Q: What does PBEsol give for In4Pb (P-3m1)?
A: The unit cell volume (5 atoms) is 133.3 Å³.

Task: estimate the MACE-MPA-0 (machine-learned potential) result for Ga1 La1 N2 (P3$_{1}$21).
Answer: conventional cell volume 185.4 Å³ and number of atoms in the cell 12

Task: estimate the r2SCAN result for Mn1 Sb1 Zn1 (P2$_{1}$/m).
Answer: conventional cell volume (6 atoms) 113.4 Å³

Task: estimate the r2SCAN+U result for UO2Cl2 (R-3).
Answer: unit cell volume (hexagonal axes) 1229 Å³ and number of formula units Z 9

Task: estimate the r2SCAN+U result for Ga1 Mo1 O8 Sr4 (Cmmm).
Answer: unit-cell volume (28 atoms) 385.0 Å³

Q: What does PBEsol give for Al1 Ga2 O6 Sc1 (R3)?
A: The cell volume (hexagonal axes) is 297.4 Å³, the number of formula units Z is 3 and the volume per atom is 9.914 Å³.

Q: What does r2SCAN give for Co1 La3 Zn2 (Pnma)?
A: The volume of the unit cell (Z = 4) is 623.8 Å³ and the volume per atom is 25.99 Å³.

Q: What does r2SCAN give for Sc3Ni2 (R-3)?
A: The unit cell volume (hexagonal axes, Z = 9) is 810.9 Å³.

Q: What does PET-OMAD-S (machine-learned potential) give for Ga2 In1 La3 Rh2 (Amm2)?
A: The unit cell volume (Z = 2) is 372.1 Å³.

Task: estimate the r2SCAN result for Bi2 Ge1 Se2 Te2 (I$\bar{4}$m2).
Answer: volume of the unit cell (Z = 2) 436.1 Å³

Task: estimate the r2SCAN result for Al1 Zn3 Zr4 (P4/mmm).
Answer: cell volume V (Z = 1) 148.3 Å³

Q: What does r2SCAN give for O2 Sr1 (Pna2$_{1}$)?
A: The volume of the conventional unit cell is 176.6 Å³ and the number of atoms in the cell is 12.

Q: What does HSE06 give for ordered Mg$_{0.5}$Cd$_{0.5}$Sc (Fm$\bar{3}$m)?
A: The cell volume is 359.5 Å³ and the number of atoms in the cell is 16.

Q: What does MS0 give for Ag1 Au6 Pt1 (I4/mmm)?
A: The cell volume is 263.7 Å³, the number of atoms in the cell is 16 and the volume per atom is 16.48 Å³.

Task: estimate the PBEsol result for Be1 Ge1 Pt2 (Fm$\bar{3}$m).
Answer: unit-cell volume 215.3 Å³ and number of atoms in the cell 16

Task: estimate the r2SCAN result for Li2MgI4 (Cmmm).
Answer: conventional cell volume (14 atoms) 431.1 Å³

Task: estimate the HSE06+D3 result for Cd1 Ga2 S2 Se2 (C2).
Answer: unit cell volume 325.5 Å³, number of atoms in the cell 14 and volume per atom 23.25 Å³

Task: estimate the r2SCAN+rVV10 result for As3 Fe2 Ta1 (C2/m).
Answer: unit cell volume (Z = 4) 375.4 Å³

Task: estimate the LDA result for Ni.
Answer: unit cell volume 40.20 Å³ and number of atoms in the cell 4

Task: estimate the PBEsol+D3 result for 2H-SnS$_{2}$.
Answer: unit cell volume (Z = 1) 65.15 Å³ and volume per atom 21.72 Å³

Task: estimate the MACE-MPA-0 (machine-learned potential) result for InCuS (Pnma) (remark: doubtful: it relaxed to a cell whose proportions differ from the given one's by over 8%).
Answer: volume of the unit cell 239.5 Å³, number of atoms in the cell 12 and volume per atom 19.96 Å³

Q: What does PET-OMAD-S (machine-learned potential) give for ordered Mo$_{0.5}$W$_{0.5}$Pt$_{2}$ (C2/m)?
A: The cell volume is 178.9 Å³ and the number of atoms in the cell is 12.

Task: estimate the HSE06 result for C40 TiSi$_{2}$ (P6$_{2}$22).
Answer: unit cell volume (Z = 3) 125.0 Å³

Task: estimate the HSE06+D3 result for LuAlBr4Cl2 (C2).
Answer: unit cell volume 476.6 Å³ and number of formula units Z 2

Q: What does PBEsol give for F4 H1 Li5 (R$\bar{3}$m)?
A: The unit cell volume (hexagonal axes, Z = 3) is 241.6 Å³ and the volume per atom is 8.052 Å³.

Task: estimate the r2SCAN result for Ba1 Te4 Th1 (C2/m).
Answer: cell volume V (Z = 4) 868.0 Å³ and volume per atom 36.17 Å³

Task: estimate the r2SCAN result for Ga3 Ni2 (P$\bar{3}$m1).
Answer: cell volume V (5 atoms) 67.95 Å³

Q: What does PBEsol give for thortveitite-type Cd$_{2}$V$_{2}$O$_{7}$?
A: The volume of the conventional unit cell is 309.0 Å³ and the number of atoms in the cell is 22.

Q: What does PET-OMAD-S+D3(BJ) (machine-learned potential) give for Al4 Ga1 In1 N6 (Cm)?
A: The unit cell volume (24 atoms) is 268.1 Å³.

Task: estimate the vdW-DF-cx result for Ge1 Pt1 S3 (Pnma).
Answer: unit cell volume 380.6 Å³ and number of atoms in the cell 20

Q: What does r2SCAN give for Al1 Ni1 Ti1 (P$\bar{6}$2m)?
A: The cell volume V (Z = 3) is 124.8 Å³.

Task: estimate the PBEsol result for Au1 Cu1 Hf1 In1 (F$\bar{4}$3m).
Answer: cell volume V (Z = 4) 277.3 Å³